{"compound": "LaCu2GaAl", "space_group": "P4/nmm, tetragonal", "method": "r2SCAN meta-GGA", "ΔE_hull [meV atom⁻¹]": 71, "cohesive energy per atom [eV atom⁻¹]": 4.05, "Fermi-level density of states [per eV per atom]": 0.65, "bare electronic specific heat coefficient γ [mJ/(mol K²)]": 7.65, "mass density [g/cc]": 6.48}
{"compound": "Zr3Sb", "space_group": "I-4, tetragonal", "method": "r2SCAN meta-GGA", "ΔE_hull [meV atom⁻¹]": 0.0, "cohesive energy per atom [eV atom⁻¹]": 5.48, "Fermi-level density of states [per eV per atom]": 0.60, "bare electronic specific heat coefficient γ [mJ/(mol K²)]": 5.64, "mass density [g/cc]": 7.08, "formation enthalpy with spin-orbit coupling [eV atom⁻¹]": -0.577}
{"compound": "Nb8Co", "space_group": "I4/mmm", "method": "r2SCAN meta-GGA", "ΔE_hull [meV atom⁻¹]": 21, "cohesive energy per atom [eV atom⁻¹]": 6.25, "Fermi-level density of states [per eV per atom]": 0.89, "bare electronic specific heat coefficient γ [mJ/(mol K²)]": 18.99, "mass density [g/cc]": 8.59}
{"compound": "amorphous SnZnGeSiOx (Sn:Zn:Ge:Si = 45:23:21:11)", "method": "r2SCAN+rVV10", "remark": "a learned potential made the glass", "S_vib at T = 300 K [k_B per atom]": 2.36, "zero-point energy (ZPE) [meV atom⁻¹]": 73.5}